Computed values

| Compound | Symmetry | Method | Result |
|---|---|---|---|
| Ge2SbSe3 | P21/m | r2SCAN+rVV10 | r.m.s. amplitude of vibration of germanium parallel to the a axis at 298 K 0.156 Å; rms vibrational amplitude of Ge in the b direction at 298 K 0.116 Å; root mean square atomic displacement (Ge, ∥ c, 298 K) 0.152 Å; r.m.s. amplitude of vibration of antimony parallel to the a axis at 298 K 0.157 Å; rms vibrational amplitude of Sb in the b direction at 298 K 0.101 Å; root mean square atomic displacement (Sb, ∥ c, 298 K) 0.158 Å |
| paralstonite BaCa(CO₃)₂ | - | r2SCAN meta-GGA | root mean square atomic displacement (Ba, ∥ c, 298 K) 0.095 Å; Ba RMS displacement ⊥ c at 298 K 0.087 Å; root mean square atomic displacement (Ca, ∥ c, 298 K) 0.099 Å; Ca RMS displacement ⊥ c at 298 K 0.088 Å; root mean square atomic displacement (C, ∥ c, 298 K) 0.090 Å; C RMS displacement ⊥ c at 298 K 0.090 Å |
| orthorhombic CaIn₂Se₄ (calcium indium selenide) | #66 | r2SCAN+rVV10 | r.m.s. amplitude of vibration of selenium parallel to the a axis at 298 K 0.112 Å; rms vibrational amplitude of Se in the b direction at 298 K 0.123 Å; root mean square atomic displacement (Se, ∥ c, 298 K) 0.111 Å |
| rhombohedral Ba₄Mn₃TiO₁₂ (barium manganese titanium oxide) | #166 | r2SCAN+U | root mean square atomic displacement (Ba, ∥ c, 298 K) 0.083 Å; Ba RMS displacement ⊥ c at 298 K 0.072 Å; root mean square atomic displacement (Mn, ∥ c, 298 K) 0.054 Å; Mn RMS displacement ⊥ c at 298 K 0.057 Å; root mean square atomic displacement (Ti, ∥ c, 298 K) 0.066 Å; Ti RMS displacement ⊥ c at 298 K 0.065 Å |